Calculated properties

compound	space group	theory	remark	result	experimental value
Li2SiN2	I4/mmm	PET-MAD-S 1.6 (machine-learned potential)	-	stiffness matrix element C11 63.94 GPa; stiffness matrix element C12 19.04 GPa; stiffness matrix element C13 35.04 GPa; stiffness matrix element C33 149.9 GPa; stiffness matrix element C44 -3.17 GPa	-
HgZnAs	F-43m	PET-OMat-S (machine-learned potential)	doubtful: the cell is unstable against strain in DFT	stiffness matrix element C11 29.28 GPa; stiffness matrix element C12 54.43 GPa; stiffness matrix element C44 -40.29 GPa	-
ZrRuN	P4/nmm	PBEsol	doubtful: the cell is unstable against strain in DFT	stiffness matrix element C11 124.6 GPa; stiffness matrix element C12 317.8 GPa; stiffness matrix element C13 74.54 GPa; stiffness matrix element C33 219.2 GPa; stiffness matrix element C44 60.00 GPa	-
LaB6	Pm-3m	PET-OMAD-S (machine-learned potential)	-	stiffness matrix element C11 279.2 GPa; stiffness matrix element C12 158.8 GPa; stiffness matrix element C44 -193.0 GPa	C11 = 474 GPa (single crystal, 200 K, ultrasonic), C12 = 18 GPa (single crystal, 200 K, ultrasonic), C44 = 84 GPa (single crystal, 200 K, ultrasonic)
CsCl-type LaTl	-	PET-OMAD-S (machine-learned potential)	-	stiffness matrix element C11 33.30 GPa; stiffness matrix element C12 57.36 GPa; stiffness matrix element C44 25.12 GPa	-
CsCl-type PdMg	Pm-3m	EAM (force field)	-	stiffness matrix element C11 93.05 GPa; stiffness matrix element C12 102.1 GPa; stiffness matrix element C44 72.27 GPa	-
ZrTaCu2	P-6m2	EAM (force field)	doubtful: it relaxed to a cell whose proportions differ from the given one's by over 8%	stiffness matrix element C11 51.22 GPa; stiffness matrix element C12 189.9 GPa; stiffness matrix element C13 60.09 GPa; stiffness matrix element C33 182.0 GPa; stiffness matrix element C44 34.32 GPa	-
Pb2TiMoO6	P4/mmm	CHGNet 0.3.0 (machine-learned potential)	-	stiffness matrix element C11 231.2 GPa; stiffness matrix element C12 124.4 GPa; stiffness matrix element C13 124.3 GPa; stiffness matrix element C33 231.7 GPa; stiffness matrix element C44 0.28 GPa	-
ZrVSi2	P4/mmm	SevenNet-l3i5 (machine-learned potential)	-	stiffness matrix element C11 163.2 GPa; stiffness matrix element C12 168.6 GPa; stiffness matrix element C13 30.27 GPa; stiffness matrix element C33 301.7 GPa; stiffness matrix element C44 -12.02 GPa	-